r2SCAN gives monoclinic Ba2 Ir3 O12 Rh1 (C2, monoclinic) a heat of formation of -1.37 eV atom⁻¹.
r2SCAN predicts that orthorhombic Ho1 Zn2 (Imma, orthorhombic) has a TCR at 300 K of 0.35 % per K, a ρ(77 K) of 6.1 uOhm cm, a 300 K resistivity of a 8 nm line along the most conductive of the three axes of 34 uOhm cm, a current-weighted average electron MFP ⟨ℓ⟩ at 300 K of 5.3 nm, a Drude momentum relaxation time at 300 K of 8.7 fs and a Wiedemann–Franz electronic thermal conductivity at 300 K of 24 W/(m K).
r2SCAN+D3(BJ) gives a substitutional Sb impurity at the Ta site in 1T-TaS2 (substituted fraction x = 1/9) a substitution energy E_sub of 2.98 eV.
r2SCAN predicts that hexagonal Al2 Au1 Pt1 Ti2(10-12) surface (P-6m2, hexagonal) (AuAl termination above Ti) has an E_vac − E_F of 4.29 eV.
r2SCAN+rVV10 gives the Mg (10-10)–single-layer antimonene interface (remark: the sheet didn't stay whole) an unrelaxed work of separation W_sep of 1.063 J m-2, an interfacial spacing of 2.298 Å and a work function Φ of the contact of 3.754 eV.
r2SCAN+rVV10 gives orthorhombic Ag2 Al1 Bi1 Se4 (Pmn2_1, orthorhombic) an effective mass of electrons along the crystallographic c axis of 0.32 m₀, an effective electron mass in the a direction of 0.50 m₀ and a b-axis electron effective mass of 0.92 m₀.
r2SCAN predicts that triclinic P10 Si7 Sr1 (P1, triclinic) (remark: signs depend on the cell's orientation) has a piezoelectric modulus d31 of 0.4 pC/N, a piezoelectric modulus d32 of 3.6 pC/N, a piezoelectric modulus d33 of -4.9 pC/N, a piezoelectric modulus d34 of -1.2 pC/N, a piezoelectric modulus d35 of -1.6 pC/N and a piezoelectric modulus d36 of -6.8 pC/N.
r2SCAN+rVV10 gives hexagonal Br1 Ce1 I1 (P6_3/mmc, hexagonal) a cell volume per atom of 36.1 Å3/atom.
r2SCAN+rVV10 with HSE06 band edges predicts that α-Al (111) on a perovskite YCrO3 (001) substrate (remark: this method failed a lab check: a barrier's change between two metals on one substrate) has a Schottky barrier height for electrons of 1.60 eV and a Schottky barrier height for holes of 2.83 eV.
r2SCAN+rVV10 predicts that amorphous As5Se68Te27 (remark: a learned potential made the glass) has an ε_static of 23.2.
r2SCAN+rVV10 predicts that tetragonal Br5 Hg1 Rb1 Tl2 (I4/mcm, tetragonal) has an average volume of rubidium atoms by Bader partitioning of 28.3 Å3, an average volume of thallium atoms by Bader partitioning of 29.5 Å3, an average volume of mercury atoms by Bader partitioning of 24.5 Å3 and an average volume of bromine atoms by Bader partitioning of 36.1 Å3.
r2SCAN predicts that Ge18Sb34Se25Te23 glass (remark: a learned potential made the glass) has a static k value of 32.184.
r2SCAN predicts that the C_Ti + Ti_C antisite pair in rock-salt TiC (Fm-3m, cubic) (charge: 0) (remark: ends as another defect, in which an exchanged atom lies far from the site that it was given) has a defect formation energy E_form of a closely spaced antisite pair of 13.93 eV.
r2SCAN+rVV10 with HSE06 band edges predicts that S on O's site in WO(P2O7) (C2/m) (site 4i at 0.01 0 0.76) (remark: further charges may be stable) has a transition level ε(4+/0) measured down from the CBM of 2.27 eV.
r2SCAN gives orthorhombic Cd1 Cu1 O4 V1(010) surface (Cmcm, orthorhombic) (2 O termination above Cu) a γ_surf of 0.49 J m-2.
HSE06 gives the N(1s) photoemission peak of hexagonal BN a binding energy with respect to the top of the valence band of 395.35 eV.
r2SCAN predicts that Sr5V3O12Br (P63/m) has a modulus of the bromine nuclear quadrupole coupling e²Qq/h of 19.3 MHz and a highest nuclear quadrupole resonance frequency of bromine of 9.64 MHz.
r2SCAN+U gives rhombohedral F6 Fe1 Sc1 (R-3, rhombohedral) (T/K = 300) a κ_L along a in a single 100 nm grain of 3.7 W/(m K), an intragrain lattice thermal conductivity along b for a grain size of 100 nm of 3.7 W/(m K) and a lattice thermal conductivity κ_L of an individual 100 nm crystallite along the c axis of 4.8 W/(m K).
r2SCAN gives Sr2NiZn3Ga4 (P-4m2) an intensity reflection coefficient at 450 nm of 54 %, an intensity reflection coefficient at 550 nm of 54 %, an intensity reflection coefficient at 633 nm of 65 % and an intensity reflection coefficient at 650 nm of 66 %.
r2SCAN+rVV10 predicts that Sc4InSe6 (Cmcm) has a cell volume per atom of 23.1 Å3/atom.
r2SCAN+SOC predicts that monoclinic Li1 Na3 Se6 Th2 (C2/m, monoclinic) has an energy separation of the spin-split valence bands of 0.00 meV, a valence-band spin-splitting coefficient α of 0.00 eV Å, a conduction-band spin splitting Δ_c of 0.00 meV and a k-linear conduction-band spin-splitting coefficient of 0.00 eV Å.
r2SCAN predicts that NaInP2O7 (P21/c) has a modulus of the indium nuclear quadrupole coupling e²Qq/h of 13.2 MHz and a highest nuclear quadrupole resonance frequency of indium of 2.09 MHz.
SCAN+rVV10 gives hexagonal Ba9 C9 Se1 Te2 (P-62m, hexagonal) a harmonic mean of the directional hole effective masses of 1.657 m₀.
r2SCAN+rVV10 gives Si0.5B0.22Na0.18Al0.1O1.57 glass (remark: a learned potential made the glass) a harmonic lattice specific heat C_V at 100 K of 0.318 J/g·K, a harmonic lattice specific heat C_V at 150 K of 0.473 J/g·K, a harmonic lattice specific heat C_V at 200 K of 0.601 J/g·K, a harmonic lattice specific heat C_V at 250 K of 0.710 J/g·K, a harmonic lattice specific heat C_V at 300 K of 0.801 J/g·K and a harmonic lattice specific heat C_V at 400 K of 0.941 J/g·K.
r2SCAN+U+rVV10 gives monoclinic Co(H2SeO3)2Cl2·2H2O (P2_1/c, monoclinic) a separation of the two highest valence bands in the VBM spin channel of 0.00 eV.
r2SCAN predicts that orthorhombic O10 Te4 Zn2 (Pnma, orthorhombic) has a VB1–VB2 splitting of 0.00 eV.
r2SCAN shifted to the HSE06 gap predicts that hexagonal Ca7 H12 I2 (P-6, hexagonal) has an ordinary refractive index at 589 nm of 2.16 and a refractive index at 589 nm for light polarized along c of 2.12.
HSE06 predicts that tetragonal Al1 In1 Sb2 (I-42d, tetragonal) has a computed band gap of 1.33 eV.
r2SCAN+U predicts that monoclinic Fe1 Li2 O8 P2 V1 (P2_1/m, monoclinic) has a cell volume per atom of 10.4 Å3/atom.
DD-r2SCANH with spin-orbit coupling gives NaCuTe (P63/mmc) a computed band gap of 1.72 eV.
r2SCAN+rVV10 gives the tetragonal Sn (100)/hexagonal Zr (0001) interface, coincidence cell 2 a work of separation of 3.20 J m-2, a shortest interatomic distance across the interface of 3.06 Å and a contact potential difference of -0.272 eV.
r2SCAN predicts that orthorhombic Ag1 Ba1 Ca1 (Pmm2, orthorhombic) has a magnetization of 0.010 T and a spin polarisation P(E_F) of 3 %.